crystal & space group & method & result \\
\hline
A15 Nb3Te & - & optB86b-vdW & average DOS within approximately ±0.4 eV of the Fermi level 0.526 states/eV per atom \\
SrB2C2 & I4/mcm, no. 140 & GGA-PBEsol & formation energy -0.30 eV/atom \\